DFT results

## InSiS$_3$ (space group P$\bar{3}$1m), +3% strain along [1$\bar{1}$00], no Poisson relaxation
DD-r2SCANH results
theoretical lowest direct band-gap energy E$_{dir}$: 3.168 eV